Simulation summary

At the r²SCAN + spin-orbit coupling level, Ag5ScF8 (#5) (remark: The undoped crystal's own electrons and holes change the coefficient by 10 μV/K or more up to 10¹⁹ per cm³ at 900 K, and the second set's often at heavier doping and lower temperature too. Those values, of which some even have their sign reversed, hang on the gap, and on giving electrons and holes the same relaxation time. r2SCAN usually makes a gap too narrow. HSE06 gives these bands a gap of 2.71 eV; The holes are so heavy that they may hop rather than move in bands, which the calculation assumes) shows a undoped conductivity over relaxation time (best conducting, 900 K) of 0.0080 ×10¹⁸ per Ω m s, a undoped conductivity over relaxation time (second, 900 K) of 0.0072 ×10¹⁸ per Ω m s and a undoped conductivity over relaxation time (third, 900 K) of 0.0061 ×10¹⁸ per Ω m s.